DFT results

Ca<sub>2</sub>Au<sub>4</sub>Zn<sub>3</sub> in Cmce by DFT-r2SCAN -> volume 19.3 Å³ per atom
iron(III) fluoride in Fd-3m by r²SCAN+U -> energy above hull 31 meV/atom, density 2.69 g/cm³; vs experiment: FeF3 (R-3c): density 3.52 g/cm³ (293 K)